Computed values

We ran r2SCAN+rVV10 on BaTe2 (C2/m, monoclinic) (remark: elastically unstable) and found that its density is 5.43 g/cm³.

We ran r²SCAN on Bi4Ti3O12 (R-3, rhombohedral) and found that its density is 8.48 g/cm³, its energy above competing phases is 67 meV/atom and its cohesive energy is 5.24 eV/atom. Measurements on Bi4Ti3O12 (phase not stated) find a density of 7.85 g/cm³ (298 K, orthorhombic crystals).

We ran r²SCAN on LaRhGe (P21/c, monoclinic) and found that its density is 7.95 g/cm³, its energy above competing phases is -1 meV/atom, its cohesive energy is 5.40 eV/atom and its states at Fermi level is 0.27 per eV per atom.

When Ca2MnAs2 (Ibam, orthorhombic) is calculated with r2SCAN+rVV10, the density is 3.99 g/cm³, the energy above competing phases is -20 meV/atom and the cohesive energy is 3.98 eV/atom.